Q: What does DFT-r2SCAN give for Ga5AlP2Sb4 in C2 ((001) plane strained biaxially by -1.6%)?
A: The d_max from P to its first coordination shell is 2.396 Å and the perpendicular strain ε⊥ along the (001) normal is 1.347 %.